Simulation summary

GaBNP (space group P3m1), (0001) biaxial strain, ε = +1.2% by TPSS -> electron effective mass 0.22 m_0
MgZn₂O₃ (space group I4̄m2), ε_[001] = +1.5%, uniaxial by PBE+D3(BJ) -> electron effective mass 0.23 m_0